First-principles data

LaNbRh2Bi2 (Pmn2_1) by r²SCAN => hole eff. mass (c direction) 0.82 m_e, hole effective mass along a 1.9 m_e, hole mass along the b-axis 14 m_e
La2IrAuZn4 (Amm2) by r²SCAN => bandwidth of hyperbolic dispersion 0.00 eV, average interband ε₂ between 800 and 2500 nm 34
C10H10BiBr5N2 (P-1) by r2SCAN+rVV10 => nitrogen 2p occupation number per atom 3.2, occupied N 2p band center relative to the valence band maximum -7.11 eV, hydrogen 1s occupation number per atom 0.6, occupied H 1s band center relative to the valence band maximum -6.63 eV, bismuth 6s occupation number per atom 2.0, occupied Bi 6s band center relative to the valence band maximum -9.10 eV
Ti2TaMo3 (Cmmm), -1% uniaxial strain along [100] by r²SCAN => lowest optical phonon frequency at Γ (imaginary shown as negative) 118.1 1/cm
Lu2Ti2O7 (C2/m) by r²SCAN => position of the strongest infrared absorption band 621 1/cm, infrared intensity I_IR of the strongest IR-active phonon 2958 km/mol, total integrated IR intensity 13551 km/mol, highest polar LO phonon frequency 947 1/cm
RuAl(110) on VC(001) (rock salt structure) by r2SCAN+rVV10 => interfacial work of separation 3.27 J/m^2, min(W_sep, 2γ_metal) 3.27 J/m^2, equilibrium wetting angle θ_eq 78 degrees, vertical distance across the interface 1.91 Å
Pd4Cu (I4/mmm) by r2SCAN+D3(BJ) => V/N 14 Å^3/atom
bixbyite-type U2N3 by r²SCAN => mean Bader atomic volume of uranium 17.8 Å3, mean Bader atomic volume of nitrogen 13.8 Å3